DFT results

amorphous Ti65P18Al17 was studied in r2SCAN (remark: a learned potential made the glass), where its DOS at E_F equals 0.83 per eV per atom and its bare electronic specific heat coefficient equals 2.4 ×10⁻⁴ k_B/K per atom.

Within r2SCAN, WZr glass (remark: a learned potential made the glass) is found to have a DOS at E_F of 0.87 per eV per atom and a bare electronic specific heat coefficient of 2.5 ×10⁻⁴ k_B/K per atom.

nickel-hafnium-aluminum glass (52 at.% Ni, 35 at.% Hf and 13 at.% Al) was studied in r2SCAN (remark: a learned potential made the glass; some cells are partly ordered), where its DOS at E_F equals 0.65 per eV per atom and its bare electronic specific heat coefficient equals 1.8 ×10⁻⁴ k_B/K per atom.

Within r2SCAN, amorphous Zr77P23 (remark: a learned potential made the glass) is found to have a DOS at E_F of 0.84 per eV per atom and a bare electronic specific heat coefficient of 2.4 ×10⁻⁴ k_B/K per atom.

amorphous Ni40W30B20P10 was studied in r2SCAN (remark: a learned potential made the glass), where its DOS at E_F equals 0.53 per eV per atom and its bare electronic specific heat coefficient equals 1.6 ×10⁻⁴ k_B/K per atom.

nickel-boron glass (64 at.% Ni and 36 at.% B) was studied in r2SCAN (remark: a learned potential made the glass), where its DOS at E_F equals 0.44 per eV per atom and its bare electronic specific heat coefficient equals 1.2 ×10⁻⁴ k_B/K per atom.

Within r2SCAN, zirconium-tungsten-aluminum glass (67 at.% Zr, 28 at.% W and 5 at.% Al) (remark: a learned potential made the glass; some cells are partly ordered) is found to have a DOS at E_F of 0.97 per eV per atom and a bare electronic specific heat coefficient of 2.8 ×10⁻⁴ k_B/K per atom.

C14 SmOs₂ was studied in r2SCAN (remark: 4f levels left out), where its density of states at the Fermi energy equals 0.98 per eV per atom, its bare Sommerfeld coefficient equals 6.90 mJ/(mol K²), its mass density equals 16.01 g cm⁻³ and its density of states at the Fermi level with spin-orbit coupling equals 0.95 per eV per atom.

Sm₅Tl₃ intermetallic (I4/mcm) was studied in r2SCAN (remark: 4f levels left out), where its density of states at the Fermi energy equals 0.55 per eV per atom, its bare Sommerfeld coefficient equals 10.32 mJ/(mol K²), its mass density equals 9.48 g cm⁻³, its total magnetic moment without the 4f contribution equals 1.09 μB per formula unit and its density of states at the Fermi level with spin-orbit coupling equals 0.61 per eV per atom.

copper-silicon glass (61 at.% Cu and 39 at.% Si) was studied in r2SCAN (remark: a learned potential made the glass; some cells are partly ordered), where its DOS at E_F equals 0.26 per eV per atom and its bare electronic specific heat coefficient equals 0.73 ×10⁻⁴ k_B/K per atom.

SmCoC₂ (samarium cobalt carbide) (Amm2) was studied in r2SCAN, where its density of states at the Fermi energy equals 0.33 per eV per atom, its bare Sommerfeld coefficient equals 3.12 mJ/(mol K²) and its mass density equals 7.72 g cm⁻³.

Within r2SCAN, tantalum-copper-nitrogen glass (51 at.% Ta, 27 at.% Cu and 22 at.% N) (remark: a learned potential made the glass) is found to have a DOS at E_F of 0.45 per eV per atom and a bare electronic specific heat coefficient of 1.3 ×10⁻⁴ k_B/K per atom.